monoclinic C10H8O6Zn (space group No. 15)
functional: r2SCAN+rVV10 and r2SCAN
dimensionless Fröhlich hole–phonon coupling constant: 6.23
effective LO phonon energy ħω_LO: 42 meV

orthorhombic ZnTiO3 (space group No. 36)
functional: r2SCAN
dimensionless Fröhlich hole–phonon coupling constant: 3.91
polaronic binding energy of a hole: 274 meV
effective LO phonon energy ħω_LO: 66 meV

monoclinic Sn3(BF4)F5 (space group No. 14)
functional: r2SCAN+rVV10 and r2SCAN
dimensionless Fröhlich hole–phonon coupling constant: 14.2
effective LO phonon energy ħω_LO: 34 meV

tetragonal Li2PbGeS4 (space group No. 121)
functional: r2SCAN
dimensionless Fröhlich hole–phonon coupling constant: 3.57
polaronic binding energy of a hole: 72 meV
effective LO phonon energy ħω_LO: 19 meV